formula  symmetry  method  remark  result
AlAuS2  I-42d  N12  -  volume of the unit cell (Z = 4) 324.7 Å³
AgAu2W  P4/mmm  HSE06  -  volume of the conventional unit cell 67.25 Å³; number of formula units Z 1; volume per atom 16.81 Å³
Zn3Cd2MgS6  Pmm2  PBEsol  -  cell volume V 257.7 Å³; number of atoms in the cell 12
TaFeSr2O6  P2_1/c  r²SCAN+U  -  unit cell volume (Z = 2) 250.6 Å³
BiPaCl2F6  Pmmn  r²SCAN+rVV10  -  conventional cell volume 377.6 Å³; number of formula units Z 2
Al6CuSi2  P-62m  PBEsol  -  conventional cell volume (Z = 1) 140.0 Å³
CuPtW6  P4/mmm  r²SCAN  -  cell volume (Z = 1) 122.2 Å³
Ca3GeO5  P-43m  SevenNet-l3i5 (machine-learned potential)  -  cell volume 132.5 Å³; number of atoms in the cell 9
CuAu3  P6_3/mmc  PBEsol  -  volume of the conventional unit cell 125.6 Å³; number of atoms in the cell 8
ZnCuKTe2  I-4m2  r²SCAN+rVV10  -  volume of the conventional unit cell (Z = 2) 266.1 Å³; volume per atom 26.61 Å³
Rh2Mn3Se8  C2/m  HSE06  not the ground state  unit cell volume 581.1 Å³; number of formula units Z 2
MgZnO2  P-6m2  r²SCAN  -  cell volume 44.63 Å³; number of formula units Z 1
Ga2CuGd  Cmmm  PBE  -  volume of the unit cell (16 atoms) 306.1 Å³; volume per atom 19.13 Å³
CuW2  P-3m1  SevenNet-0 (machine-learned potential)  -  volume of the conventional unit cell (3 atoms) 45.02 Å³
Zr2Sc2InGa  P-6m2  PBE  -  conventional cell volume 129.5 Å³; number of atoms in the cell 6
C4H20Cl6Ir2O6  P-1  r²SCAN+D3(BJ)-ATM  -  unit cell volume 419.5 Å³; number of formula units Z 1
InAuTe2  I-42d  HSE06  -  cell volume 531.5 Å³; number of atoms in the cell 16
AlCoRuHf  F-43m  r²SCAN  -  unit cell volume (16 atoms) 227.5 Å³
RhZr4Si4  C2/m  r²SCAN  -  unit-cell volume (Z = 2) 308.5 Å³
MnBaF6  R-3m  r²SCAN+U  -  unit cell volume (hexagonal axes) 330.7 Å³; number of atoms in the cell 24
CuIn2  P4/mmm  PET-OMat-S (machine-learned potential)  -  volume of the conventional unit cell (3 atoms) 65.91 Å³; volume per atom 21.97 Å³
AlMg2AgS4  I-42m  HSE06  -  unit cell volume 351.9 Å³; number of formula units Z 2; volume per atom 22.00 Å³
VTiO4  P2_1/c  SevenNet-0 (machine-learned potential)  -  cell volume V (Z = 2) 126.9 Å³; volume per atom 10.58 Å³
TiSn4S4Se6  P3m1  r²SCAN+rVV10  -  unit cell volume (Z = 1) 364.2 Å³
Al2GaInN4  Cm  PET-MAD-S 1.6+D3(BJ) (machine-learned potential)  -  cell volume 188.0 Å³; number of formula units Z 2
K2CaCr2O8·2H2O  P-1  r²SCAN  -  unit cell volume 253.5 Å³; number of formula units Z 1
Ir2La6O  P2_1/c  r²SCAN  -  volume of the conventional unit cell (Z = 2) 499.3 Å³
HfTi2ZnN  P4/mmm  r²SCAN  -  unit cell volume 73.45 Å³; number of formula units Z 1
In2Ga2Se3Te  P3m1  LDA  -  cell volume V (8 atoms) 219.4 Å³
InAuGeSe4  I-4  PBEsol  -  cell volume V (Z = 2) 351.8 Å³
Al6AuDy2Si4  R-3m  PBEsol  not the ground state  unit cell volume (hexagonal axes) 754.5 Å³; number of formula units Z 3
wurtzite manganous oxide  P6_3mc  TPSS  not the ground state  unit-cell volume 54.44 Å³; number of formula units Z 2; volume per atom 13.61 Å³